DFT results

Task: estimate the r2SCAN with HSE06 band edges result for Zn vacancy in Ag2ZnIn2S5 [Cm] (in the growth that favours it most) (remark: further charges may be stable).
Answer: formation energy with the Fermi level at midgap 0.86 eV

Task: estimate the r2SCAN+rVV10 with HSE06 band edges result for interstitial H in Cu3TaTe4 [P-43m] (in the growth that favours it most).
Answer: formation energy with the Fermi level at midgap 1.78 eV

Task: estimate the r2SCAN with HSE06 band edges result for a F substitutional on O in scheelite LuVO₄ (growth conditions giving the lowest defect formation energy).
Answer: formation energy with the Fermi level at midgap -0.11 eV

Task: estimate the r2SCAN with HSE06 band edges result for an As substitutional on S in beta-LaS₂ (4c site (0.39, 0.25, 0.14), most favorable growth conditions for this defect) (remark: further charges may be stable).
Answer: formation energy with the Fermi level at midgap 0.88 eV

Task: estimate the r2SCAN+rVV10 with HSE06 band edges result for the H interstitial in SrMg₂As₂ [#164] (growth conditions giving the lowest defect formation energy).
Answer: formation energy with the Fermi level at midgap 1.58 eV

Q: What does r2SCAN+rVV10 with HSE06 band edges give for the F vacancy in monoclinic SF₆ (Wyckoff 4i, x = 0.07, y = 0, z = 0.29, growth conditions giving the defect its lowest formation energy)?
A: The formation energy with the Fermi level at midgap is 1.22 eV.

Q: What does r2SCAN with HSE06 band edges give for a Nd substitutional on Zr in ordered Hf₀.₇₅Zr₀.₂₅O₂ [#1] (growth conditions giving the lowest defect formation energy)?
A: The formation energy with the Fermi level at midgap is 0.18 eV.

Task: estimate the r2SCAN with HSE06 band edges result for a S substitutional on P in CaAgP [#189] (defect at 2d (1/3, 2/3, 0.5), optimal synthesis conditions for its formation).
Answer: formation energy with the Fermi level at midgap 1.52 eV

Task: estimate the r2SCAN with HSE06 band edges result for a Cl substitutional on S in Tb₂S₃ [#62] (4c site (0.27, 0.25, 0.2), most favorable growth conditions for this defect) (remark: Its formation energy is below zero at every Fermi level, so either the crystal takes up this defect in bulk, or a competing phase that would limit it isn't listed).
Answer: formation energy with the Fermi level at midgap -1.13 eV

Task: estimate the r2SCAN with HSE06 band edges result for Y on Sr's site in SrCu2O4 [I41/a] (in equilibrium with the phases into which the crystal would decompose) (remark: further charges may be stable).
Answer: formation energy with the Fermi level at midgap -0.59 eV

Task: estimate the r2SCAN+rVV10 with HSE06 band edges result for a Dy substitutional on Zn in ordered ZnTe₀.₂₅Se₀.₇₅ [#160] (3a position (0, 0, 0.75), optimal growth conditions for forming this defect).
Answer: formation energy with the Fermi level at midgap 1.41 eV

Task: estimate the r2SCAN with HSE06 band edges result for the H interstitial in Ba₃Lu₄O₉ [#146] (growth conditions giving the lowest defect formation energy).
Answer: formation energy with the Fermi level at midgap 0.96 eV

Task: estimate the r2SCAN with HSE06 band edges result for Sr on K's site in K4(H2P2O7)2·H2O [C2/c] (site 8f at 0.22 0.41 0.37, in the growth that favours it most) (remark: further charges may be stable).
Answer: formation energy with the Fermi level at midgap 0.93 eV

Q: What does r2SCAN with HSE06 band edges give for Mg on Y's site in YAg2GaS4 [P1] (site 1a at 0.38 0.59 0.97, in the growth that favours it most)?
A: The formation energy with the Fermi level at midgap is 0.14 eV.

Task: estimate the r2SCAN with HSE06 band edges result for a Mn substitutional on Mg in forsterite (Mg₂SiO₄) (4c site (0.22, 0.25, 0.49), most favorable growth conditions for this defect).
Answer: formation energy with the Fermi level at midgap -0.03 eV

Task: estimate the r2SCAN+rVV10 with HSE06 band edges result for an O substitutional on Se in orthorhombic Sb₂Se₃ [#62] (4c site (0.21, 0.25, 0.31), most favorable growth conditions for this defect) (remark: further charges may be stable).
Answer: formation energy with the Fermi level at midgap 0.71 eV